DFT results

Task: estimate the PBEsol result for Ga₄NP₂Bi (R3m, rhombohedral).
Answer: volume of the unit cell (hexagonal axes, Z = 3) 485.8 Å³

Task: estimate the HSE06 result for PdSn (Cmcm, orthorhombic).
Answer: volume of the unit cell (Z = 4) 150.8 Å³ and volume per atom 18.84 Å³

Q: What does r2SCAN give for Ag2ZnAsSe2S2 (C2)?
A: The volume of the unit cell is 380.8 Å³ and the number of atoms in the cell is 16.

Task: estimate the r2SCAN result for LiRhF₄ (P2₁/c, monoclinic).
Answer: volume of the unit cell (Z = 2) 131.2 Å³

Q: What does PBEsol give for yttrium oxytelluride (Y₂O₂Te) (I4/mmm, tetragonal)?
A: The volume of the unit cell is 186.1 Å³ and the number of atoms in the cell is 10.

Q: What does PBE+U give for Mn₃FeCu₃O₈ (P-1, triclinic)?
A: The volume of the unit cell (Z = 1) is 169.3 Å³.

Task: estimate the PBEsol result for HgHfF₆ (R-3, rhombohedral) (remark: doubtful).
Answer: volume of the unit cell (hexagonal axes) 443.6 Å³ and number of formula units Z 3

Task: estimate the r2SCAN+U result for Sr₂MnMoO₆ (R-3, rhombohedral).
Answer: volume of the unit cell (hexagonal axes) 385.2 Å³, number of atoms in the cell 30 and volume per atom 12.84 Å³